First-principles data

DFT (r2SCAN) gives the Ni 2p level in L12 trinickel silicide (reference: NiAl, in space group 221) a binding energy from the Fermi level of 852.49 eV, a binding energy shift of -0.31 eV, an initial state part of the shift of -0.07 eV and a screening part of the shift of -0.24 eV. r2SCAN+D4 gives Ge3W4Se3S8 [P3] a volume of 22.3 Å³ per atom. r2SCAN+rVV10 gives Y5SbTe5 [C2/m] a shear modulus of 33.3 GPa, a Young's modulus of 82.8 GPa, a Poisson ratio of 0.24, a density of 5.80 g/cm³, a hydrostatic bulk modulus of 53.4 GPa and a universal anisotropy index of 1.4. DFT (r2SCAN) predicts that PuPd2 [Fd-3m] (remark: doubtful: it includes the strain energy of another functional's geometry) has a formation energy of -0.68 eV per atom. DFT (r2SCAN) predicts that Ti2FeRh [Fm-3m] has an elastic constant (C11) of 273 GPa, an elastic constant (C12) of 118 GPa and an elastic constant (C44) of 66.0 GPa. r2SCAN+rVV10 with HSE06 band edges gives C on As's site in BaGe2As2 [P42mc] (in the growth that favours it most) a formation energy with Fermi level in mid gap of 2.68 eV. r2SCAN+rVV10 gives non-crystalline zinc indium hafnium germanium oxide (Zn0.4In0.28Hf0.18Ge0.14O1.46) (remark: a learned potential made the glass) a Cahill-Pohl minimum thermal conductivity at 300 K of 0.89 W/(m K), a Cahill-Pohl minimum thermal conductivity at high temperature of 0.98 W/(m K), a longitudinal speed of sound of 4.70 km/s and a transverse speed of sound of 2.40 km/s. HLE17 gives YAB (YAl3B4O12) (12 GPa) (remark: doubtful) a mean electron effective mass of 3.47 electron masses. DFT (r2SCAN) gives VRuRhGa [F-43m] a reflectance (450 nm) of 54 %, a reflectance (550 nm) of 56 %, a reflectance (633 nm) of 57 % and a reflectance (650 nm) of 57 %. DFT (r2SCAN) gives SrMnAsF [P4/nmm] a field gradient Vzz (F) of 0.50 ×10²¹ V/m² and a field gradient's asymmetry (F) of 0.00. r2SCAN with HSE06 band edges gives a cobalt-for-nickel substitution in 2H-barium nickelate [P6_3/mmc] (at the chemical potential limit most favorable to the defect) a formation energy with Fermi level at valence band top (charge +1) of -1.26 eV, a formation energy with Fermi level at valence band top (charge 0) of 0.06 eV and a formation energy with Fermi level at valence band top (charge -1) of 2.19 eV. DFT (r2SCAN) predicts that CrB-type vanadium monoboride [Cmcm] has a lowest optical phonon at the zone centre (negative if imaginary) of 283.5 cm⁻¹.